Computed values

| crystal | symmetry | theory | result |
|---|---|---|---|
| Pa6BCl15 | Im-3m | r2SCAN+rVV10 | band centre from the valence band top (filled shells, Cl 3p) -4.85 eV |
| KYTeSe | R3m | r2SCAN+rVV10 | band centre from the valence band top (filled shells, Te 5p) -1.56 eV; electrons per atom (filled shells, Se 4p) 4.9; band centre from the valence band top (filled shells, Se 4p) -2.25 eV |
| ClGdTe | P4/nmm | r2SCAN+rVV10 | band centre from the valence band top (filled shells, Te 5p) -1.92 eV; electrons per atom (filled shells, Cl 3p) 5.4; band centre from the valence band top (filled shells, Cl 3p) -4.70 eV |
| Cl₇KSb₂ | P-1 | r2SCAN+rVV10 | band centre from the valence band top (filled shells, Cl 3p) -1.98 eV |
| BaSb₂Te₄ | Cmcm | r2SCAN+rVV10 | band centre from the valence band top (filled shells, Te 5s) -10.75 eV; electrons per atom (filled shells, Te 5p) 4.6; band centre from the valence band top (filled shells, Te 5p) -2.15 eV |
| RbTlFe2Cl8 | C2/m | r2SCAN+U+rVV10 | band centre from the valence band top (filled shells, Fe 3d) -5.33 eV; electrons per atom (filled shells, Cl 3p) 5.5; band centre from the valence band top (filled shells, Cl 3p) -1.52 eV |
| Gd₂Te₃ | Pnma | r2SCAN+rVV10 | band centre from the valence band top (filled shells, Te 5p) -2.43 eV |
| AuGeLa₃Se₇ | P6₃ | r2SCAN+rVV10 | band centre from the valence band top (filled shells, Ge 4s) -9.53 eV; electrons per atom (filled shells, Ge 4p) 2.3; electrons per atom (filled shells, Se 4p) 4.6; band centre from the valence band top (filled shells, Se 4p) -2.28 eV |